Calculated properties

crystal, space group, case, method, remark, result
HgPb2ICl3, Cm, -, r²SCAN, -, formation energy -1.02 eV per atom
Mg2Pb2Se3Te, P1, "(010) surface, 4.2 Å film", MS1, -, calculated smallest direct gap 2.381 eV
Sr3Mg2Bi4, C2/m, -, r2SCAN+rVV10, -, field gradient Vzz (Mg) 0.31 ×10²¹ V/m²; field gradient's asymmetry (Mg) 0.55; quadrupole coupling size (Mg) 1.51 MHz; highest NQR line (Mg) 0.430 MHz
InCuGeS4, I-4, -, r²SCAN, -, field gradient Vzz (Cu) 0.45 ×10²¹ V/m²; field gradient's asymmetry (Cu) 0.00; quadrupole coupling size (Cu) 2.40 MHz; highest NQR line (Cu) 1.20 MHz; field gradient Vzz (In) 1.73 ×10²¹ V/m²; field gradient's asymmetry (In) 0.00
ZnRh2Zr, P4/mmm, -, r²SCAN, -, plasma frequency 2.80 eV; rms Fermi velocity 3.46 ×10⁵ m/s; resistivity times mean free path 24.7 ×10⁻¹⁶ Ω m²; lowest plasma frequency 2.70 eV; highest plasma frequency 2.85 eV; resistivity times mean free path along best axis 22.5 ×10⁻¹⁶ Ω m²
LiTeO2Br, P21/m, -, r2SCAN+rVV10, -, energy above hull 0.0 meV/atom; cohesive energy 3.64 eV/atom; density 4.80 g/cm³; formation energy with spin-orbit coupling -1.366 eV/atom
SnZn16Sc2, R3m, -, r²SCAN, -, states at Fermi level with spin-orbit coupling 0.24 per eV per atom
RuAl(110) contact on AgScO2(01-12), -, -, r2SCAN+rVV10 with HSE06 band edges, this method failed a lab check: a barrier's change between two metals on one substrate, electron barrier 1.33 eV; hole barrier 2.19 eV